Computed values

Task: estimate the r²SCAN result for trigonal CaBeAlCN [P3m1].
Answer: cell volume (Z = 1) 55.35 Å³

Task: estimate the r²SCAN+U result for monoclinic Cr1 F3 O3 Rb1 V1 [P21/m].
Answer: cell volume 500.0 Å³ and number of atoms in the cell 36

Task: estimate the SevenNet-0 (machine-learned potential) result for tetragonal SrMnGa [P4/nmm].
Answer: cell volume (6 atoms) 150.0 Å³

Q: What does MACE-MPA-0 (machine-learned potential) give for hexagonal SnZnO<sub>2</sub> [P-6m2]?
A: The cell volume (4 atoms) is 60.42 Å³.

Task: estimate the r²SCAN result for orthorhombic Cs<sub>4</sub>AgAu<sub>3</sub> [Pmm2].
Answer: cell volume 328.3 Å³ and number of formula units Z 1

Task: estimate the rev-vdW-DF2 result for CdI2-type silicon(IV) sulfide.
Answer: cell volume (Z = 1) 54.48 Å³

Q: What does r²SCAN give for monoclinic Hg<sub>3</sub>O<sub>2</sub>Cl<sub>2</sub> [P2<sub>1</sub>/c]?
A: The cell volume is 277.6 Å³ and the number of atoms in the cell is 14.

Task: estimate the GGA-PBEsol result for trigonal InGaP<sub>2</sub> [P3m1].
Answer: cell volume 90.72 Å³ and number of atoms in the cell 4